Simulation summary

| Formula | Symmetry | Functional | Remark | Result |
|---|---|---|---|---|
| calcium rhodium silicide (Ca3Rh6Si5) | Pmmn, no. 59 | r2SCAN | - | unit cell volume (28 atoms) 477.7 Å³; volume per atom 17.06 Å³ |
| calcium gold silicide (CaAu3Si) | I4mm, no. 107 | HSE06 | doubtful: it relaxed to a cell whose proportions differ from the given one's by over 8% | unit cell volume 205.8 Å³; number of atoms in the cell 10 |